DFT results

1. orthorhombic Br3FeK (Pnma): r2SCAN+U volume 28 Å³ per atom
2. triclinic Ga2Mn3O8 (P-1): r2SCAN volume 11 Å³ per atom
3. tetragonal AlGaN2 (P-4m2): MACE-MPA-0 (machine-learned potential) volume 11 Å³ per atom
4. cubic Al3BN4 (P-43m): LDA volume 9 Å³ per atom